| crystal | symmetry | functional | result |
|---|---|---|---|
| Mn2MoAl | Fm-3m | r2SCAN | μ_0M_s 1.07 T; spin polarization ratio at the Fermi level -15 % |
| Ca2LaZn2 | Cmcm | r2SCAN | elastic stiffness constant C11 53.0 GPa; elastic stiffness constant C12 16.5 GPa; elastic stiffness constant C13 19.4 GPa; elastic stiffness constant C22 47.0 GPa; elastic stiffness constant C23 25.7 GPa; elastic stiffness constant C33 56.4 GPa |